First-principles data

crystal; symmetry; method; remark; result
barium calcium oxide BaCaO₂; R3̄m, No. 166; r2SCAN+rVV10; -; "conventional cell volume (hexagonal axes) 205.0 Å³; number of formula units Z 3; volume per atom 17.08 Å³"
Cd2SSe; I-42d; LDA; -; "conventional cell volume 405.2 Å³; number of atoms in the cell 16; volume per atom 25.32 Å³"
EuCe₃O₄Cl₄; Pmm2, No. 25; r2SCAN+U; -; "conventional cell volume 224.8 Å³; number of atoms in the cell 12"
RbNCO; R3m, No. 160; r²SCAN; -; conventional cell volume (hexagonal axes, Z = 3) 276.0 Å³
MnFePtPd intermetallic; Pmmm, No. 47; PBE; not the ground state; conventional cell volume (Z = 1) 57.76 Å³
Mg₄Al intermetallic; Immm, No. 71; r²SCAN; -; conventional cell volume (Z = 2) 211.3 Å³
cesium rubidium tin oxide CsRbSn₂O₃; R3̄m, No. 166; r2SCAN+rVV10; -; "conventional cell volume (hexagonal axes) 508.8 Å³; number of formula units Z 3; volume per atom 24.23 Å³"
barium strontium vanadium oxide BaSrVO₄; Cmcm, No. 63; r2SCAN+U; -; "conventional cell volume 401.0 Å³; number of atoms in the cell 28; volume per atom 14.32 Å³"
GaB₇N₄P₄; Pmm2, No. 25; GFN1-xTB (tight binding); -; conventional cell volume (16 atoms) 205.0 Å³
ReTa₂RhBi₁₂O₂₈; P1, No. 1; HSE06; -; conventional cell volume (44 atoms) 658.2 Å³
SrPd₆Ga₄ intermetallic; P6̄m2, No. 187; r²SCAN; -; "conventional cell volume 183.6 Å³; number of formula units Z 1"
Na2LiSbO4; P-6m2; PBEsol; -; conventional cell volume (8 atoms) 104.4 Å³
zinc tin oxide ZnSnO₃; C2/m, No. 12; SevenNet-0+D3(BJ) (machine-learned potential); -; "conventional cell volume 258.1 Å³; number of formula units Z 4"
TiNb3Pd12; P-3m1; r²SCAN; -; "conventional cell volume (Z = 1) 243.0 Å³; volume per atom 15.19 Å³"
FePd₁₅Sn₄ intermetallic; P4/mmm, No. 123; r²SCAN; -; "conventional cell volume (20 atoms) 314.0 Å³; volume per atom 15.70 Å³"
GaBiSeO₆; P312, No. 149; r²SCAN; -; "conventional cell volume 108.6 Å³; number of atoms in the cell 9; volume per atom 12.07 Å³"